First-principles data

When an O-site vacancy (V_O) in Ba2(BO3)Br (P-3m1) is calculated with DD-RSH-CAM (remark: further charges may be stable), the transition level ε(+2/+1) measured from the VBM is 4.30 eV, the transition level ε(+2/+1) measured down from the CBM is 2.58 eV, the transition level ε(+1/0) measured from the VBM is 4.83 eV and the transition level ε(+1/0) measured down from the CBM is 2.05 eV.